At the DFT (r2SCAN) level, F<sub>2</sub>NaNbO<sub>2</sub> [P2<sub>1</sub>/c, #14] shows a bulk/shear modulus ratio of 2.52, a longitudinal acoustic velocity of 4.37 km s⁻¹, a shear wave velocity of 2.23 km s⁻¹, an average sound velocity of 2.50 km s⁻¹, a Debye temp. of 314 K and a minimum lattice thermal conductivity κ<sub>min</sub> of 0.88 W/m·K.
According to DFT (r2SCAN), the yttrium iridium boride Y<sub>2</sub>Ir<sub>5</sub>B<sub>4</sub> [Fmmm, #69] (remark: metallic, and in good metals electrons carry most of the heat) has a bulk/shear modulus ratio of 1.91, a longitudinal acoustic velocity of 5.51 km s⁻¹, a shear wave velocity of 3.06 km s⁻¹, an average sound velocity of 3.40 km s⁻¹, a Debye temp. of 423 K and a minimum lattice thermal conductivity κ<sub>min</sub> of 1.1 W/m·K.
According to DFT (r2SCAN), the rhodium aluminum silicide Rh<sub>2</sub>AlSi<sub>2</sub> [P-3m1, #164] (remark: metallic, and in good metals electrons carry most of the heat) has a bulk/shear modulus ratio of 2.69, a longitudinal acoustic velocity of 6.35 km s⁻¹, a shear wave velocity of 3.17 km s⁻¹, an average sound velocity of 3.55 km s⁻¹, a Debye temp. of 435 K and a minimum lattice thermal conductivity κ<sub>min</sub> of 1.2 W/m·K.
According to DFT (r2SCAN), intermetallic La<sub>2</sub>ScIr<sub>4</sub>Ga<sub>3</sub> [P-4m2, #115] (remark: metallic, and in good metals electrons carry most of the heat) has a bulk/shear modulus ratio of 4.01, a longitudinal acoustic velocity of 3.99 km s⁻¹, a shear wave velocity of 1.73 km s⁻¹, an average sound velocity of 1.95 km s⁻¹, a Debye temp. of 216 K and a minimum lattice thermal conductivity κ<sub>min</sub> of 0.57 W/m·K.
According to r²SCAN+rVV10, C<sub>8</sub>H<sub>10</sub>Cu<sub>2</sub>F<sub>4</sub>N<sub>4</sub>O<sub>2</sub> [P2<sub>1</sub>/c, #14] has a bulk/shear modulus ratio of 2.89, a longitudinal acoustic velocity of 4.29 km s⁻¹, a shear wave velocity of 2.09 km s⁻¹, an average sound velocity of 2.34 km s⁻¹, a Debye temp. of 335 K and a minimum lattice thermal conductivity κ<sub>min</sub> of 1.1 W/m·K.
At the DFT (r2SCAN) level, intermetallic Ti<sub>5</sub>Zn [Cmmm, #65] (remark: metallic, and in good metals electrons carry most of the heat) shows a bulk/shear modulus ratio of 2.00, a longitudinal acoustic velocity of 5.99 km s⁻¹, a shear wave velocity of 3.28 km s⁻¹, an average sound velocity of 3.66 km s⁻¹, a Debye temp. of 426 K and a minimum lattice thermal conductivity κ<sub>min</sub> of 1.1 W/m·K.
According to r²SCAN+rVV10, Sb16Se21S3 [P-1] has a bulk/shear modulus ratio of 1.85, a longitudinal acoustic velocity of 2.82 km s⁻¹, a shear wave velocity of 1.58 km s⁻¹, an average sound velocity of 1.76 km s⁻¹, a Debye temp. of 173 K and a minimum lattice thermal conductivity κ<sub>min</sub> of 0.36 W/m·K.
According to DFT (r2SCAN), intermetallic Y<sub>4</sub>NiRu<sub>2</sub> [R-3m, #166] (remark: metallic, and in good metals electrons carry most of the heat) has a bulk/shear modulus ratio of 2.87, a longitudinal acoustic velocity of 4.40 km s⁻¹, a shear wave velocity of 2.15 km s⁻¹, an average sound velocity of 2.41 km s⁻¹, a Debye temp. of 256 K and a minimum lattice thermal conductivity κ<sub>min</sub> of 0.62 W/m·K.
According to r²SCAN+rVV10, AsHf<sub>2</sub>Se<sub>2</sub> [R-3m, #166] (remark: metallic, and in good metals electrons carry most of the heat) has a bulk/shear modulus ratio of 1.60, a longitudinal acoustic velocity of 3.24 km s⁻¹, a shear wave velocity of 1.89 km s⁻¹, an average sound velocity of 2.10 km s⁻¹, a Debye temp. of 220 K and a minimum lattice thermal conductivity κ<sub>min</sub> of 0.49 W/m·K.
At the DFT (r2SCAN) level, intermetallic BaCaLa<sub>2</sub>Ru [P4/mmm, #123] shows a bulk/shear modulus ratio of 1.92, a longitudinal acoustic velocity of 3.36 km s⁻¹, a shear wave velocity of 1.86 km s⁻¹, an average sound velocity of 2.07 km s⁻¹, a Debye temp. of 185 K and a minimum lattice thermal conductivity κ<sub>min</sub> of 0.35 W/m·K.
At the r²SCAN+rVV10 level, the lanthanum bismuth oxide La<sub>3</sub>BiO [Pm-3m, #221] (remark: metallic, and in good metals electrons carry most of the heat) shows a bulk/shear modulus ratio of 2.67, a longitudinal acoustic velocity of 3.74 km s⁻¹, a shear wave velocity of 1.87 km s⁻¹, an average sound velocity of 2.10 km s⁻¹, a Debye temp. of 212 K and a minimum lattice thermal conductivity κ<sub>min</sub> of 0.48 W/m·K.
At the DFT (r2SCAN) level, intermetallic Ho<sub>4</sub>NiGa<sub>12</sub> [Im-3m, #229] (remark: metallic, and in good metals electrons carry most of the heat) shows a bulk/shear modulus ratio of 1.45, a longitudinal acoustic velocity of 4.46 km s⁻¹, a shear wave velocity of 2.67 km s⁻¹, an average sound velocity of 2.96 km s⁻¹, a Debye temp. of 337 K and a minimum lattice thermal conductivity κ<sub>min</sub> of 0.80 W/m·K.
According to DFT (r2SCAN), Ba5ZrN4F2 [Amm2] has a bulk/shear modulus ratio of 2.85, a longitudinal acoustic velocity of 3.98 km s⁻¹, a shear wave velocity of 1.94 km s⁻¹, an average sound velocity of 2.18 km s⁻¹, a Debye temp. of 232 K and a minimum lattice thermal conductivity κ<sub>min</sub> of 0.55 W/m·K.
At the r²SCAN+rVV10 level, C<sub>12</sub>H<sub>11</sub>N<sub>3</sub>OS [P-1, #2] shows a bulk/shear modulus ratio of 2.14, a longitudinal acoustic velocity of 3.91 km s⁻¹, a shear wave velocity of 2.10 km s⁻¹, an average sound velocity of 2.34 km s⁻¹, a Debye temp. of 330 K and a minimum lattice thermal conductivity κ<sub>min</sub> of 1.0 W/m·K.
At the DFT (r2SCAN) level, In<sub>3</sub>O<sub>7</sub>P [R3m, #160] shows a bulk/shear modulus ratio of 4.56, a longitudinal acoustic velocity of 5.42 km s⁻¹, a shear wave velocity of 2.23 km s⁻¹, an average sound velocity of 2.53 km s⁻¹, a Debye temp. of 313 K and a minimum lattice thermal conductivity κ<sub>min</sub> of 0.95 W/m·K.
According to r²SCAN+rVV10, KSeCN (potassium selenocyanate) [P2<sub>1</sub>/c, #14] has a bulk/shear modulus ratio of 2.27, a longitudinal acoustic velocity of 2.91 km s⁻¹, a shear wave velocity of 1.53 km s⁻¹, an average sound velocity of 1.72 km s⁻¹, a Debye temp. of 179 K and a minimum lattice thermal conductivity κ<sub>min</sub> of 0.41 W/m·K.